r2SCAN predicts that tetragonal Rb3LiO2 (P42/mnm) has a total spin moment of 0.00 μB/formula unit.
r2SCAN predicts that tetragonal Ir3P2 (P4/nmm) has a total spin moment of 0.00 μB/formula unit.
r2SCAN+rVV10 gives tetragonal Tl2Cd3Te4 (P-4m2) a total spin moment of 0.00 μB/formula unit.
PBEsol predicts that hexagonal Y2NiCoO6 (P-6m2) (remark: not the ground state) has a total spin moment of 2.16 μB/formula unit.